We ran MACE-MPA-0 (machine-learned potential) on Zr₃Ni₄ in I4/mmm, #139 and found that its cell volume (Z = 2) is 222.1 Å³.
We ran DFT-PBE on Nd₂Co₂Zn₃Sn in Cmcm, #63 and found that its unit-cell volume is 633.0 Å³ and its number of atoms in the cell is 32.
We ran rigid-ion Morse (force field) on α-cristobalite silica in P4₁2₁2, #92 and found that its cell volume (Z = 4) is 159.3 Å³ and its volume per atom is 13.27 Å³.
When GaAl₂P₂As in I4̄m2, #119 is calculated with PBEsol+D3(BJ), the conventional cell volume is 249.8 Å³ and the number of formula units Z is 2.
When Ba₅Cr₂BiO₁₀ in I4/mmm, #139 is calculated with PBE+U, the cell volume (36 atoms) is 586.4 Å³ and the volume per atom is 16.29 Å³.
We ran DFT-r2SCAN on Sc₄HfN₅ in R3̄m, #166 and found that its cell volume (hexagonal axes) is 342.3 Å³ and its number of formula units Z is 3.
When Ba₅Mg₂Th₂O₁₁ in I4/mmm, #139 is calculated with DFT-r2SCAN, the volume of the conventional unit cell is 673.6 Å³, the number of formula units Z is 2 and the volume per atom is 16.84 Å³.
We ran MACE-MPA-0 (machine-learned potential) on Ca₂MnBiO₆ in C2/m, #12 and found that its unit cell volume (20 atoms) is 261.9 Å³.
When Au₂CuSn₄ in R3̄m, #166 is calculated with DFT-PBEsol, the volume of the conventional unit cell (hexagonal axes, Z = 3) is 468.3 Å³.
When cadmium telluride (CdTe) in R3̄m, #166 is calculated with PET-OMat-S+D3(BJ) (machine-learned potential), the unit cell volume (hexagonal axes) is 377.0 Å³ and the number of atoms in the cell is 12.
We ran r2SCAN+rVV10 on Li₂WS₄ in I4̄2m, #121 and found that its cell volume V is 337.1 Å³ and its number of formula units Z is 2.
When Zn₄Sn₃SiP₈ in C2, #5 is calculated with DFT-HSE06, the unit-cell volume is 697.2 Å³ and the number of formula units Z is 2.
When cubic double perovskite strontium aluminum niobate is calculated with DFT-r2SCAN, the unit cell volume is 472.4 Å³ and the number of formula units Z is 4.
When WICl3 in C2/m is calculated with HSEsol, the unit cell volume (Z = 4) is 572.0 Å³.
We ran r2SCAN50 on CsRb₃Ni₂O₄ in Amm2, #38 and found that its volume of the unit cell is 465.9 Å³ and its number of formula units Z is 2.
When HfVO₄ in Cmmm, #65 is calculated with PET-OMat-S (machine-learned potential), the volume of the conventional unit cell (Z = 2) is 138.4 Å³ and the volume per atom is 11.54 Å³.
When MgZnO₂ in P6̄m2, #187 is calculated with PET-OMAD-S (machine-learned potential), the unit cell volume is 44.74 Å³ and the number of atoms in the cell is 4.
We ran r2SCAN+rVV10 on RbAcTe₂ in R3̄m, #166 and found that its volume of the unit cell (hexagonal axes, Z = 3) is 517.3 Å³ and its volume per atom is 43.11 Å³.
When rock-salt LiCl in Fm-3m is calculated with SCAN, the volume of the unit cell is 131.9 Å³ and the number of formula units Z is 4.
We ran MACE-MPA-0 (machine-learned potential) on ZnS in P3m1 and found that its unit-cell volume (Z = 10) is 404.4 Å³.
When Sc₂In₂Ga₃N₇ in Cm, #8 is calculated with DFT-PBEsol, the cell volume V is 305.9 Å³, the number of formula units Z is 2 and the volume per atom is 10.93 Å³.
We ran DFT-HSE06 on Na₃SiTe₃ in C2/m, #12 and found that its volume of the unit cell (28 atoms) is 867.9 Å³.
We ran DFT-PBEsol on WPb2 in P6222 and found that its cell volume V (Z = 3) is 195.0 Å³.
We ran SCAN+rVV10 on Mg₄TiSiO₈ in F4̄3m, #216 and found that its unit cell volume (Z = 4) is 550.4 Å³.
When GaScBN₃ in P3m1, #156 is calculated with MACE-MPA-0 (machine-learned potential), the conventional cell volume (Z = 1) is 63.22 Å³.
When Sn₂SSe in Amm2, #38 is calculated with rev-vdW-DF2, the cell volume is 203.9 Å³, the number of formula units Z is 2 and the volume per atom is 25.48 Å³.
When CmTiO3 in Pnma is calculated with DFT-r2SCAN, the conventional cell volume is 240.4 Å³ and the number of atoms in the cell is 20.
When Ge3Si7 in Cm is calculated with DFT-r2SCAN, the volume of the unit cell is 417.2 Å³ and the number of atoms in the cell is 20.
We ran DFT-r2SCAN on PtPd in I4₁/amd, #141 and found that its unit cell volume (8 atoms) is 120.4 Å³.
When CsRbSnSe₃ in C2/m, #12 is calculated with r2SCAN+rVV10, the cell volume is 899.3 Å³ and the number of formula units Z is 4.
When Rb₂LaInO₄ in P2/m, #10 is calculated with DFT-r2SCAN, the unit-cell volume (8 atoms) is 141.2 Å³.
We ran DFT-r2SCAN on PdAuBe in P4mm, #99 and found that its unit cell volume (Z = 4) is 159.5 Å³.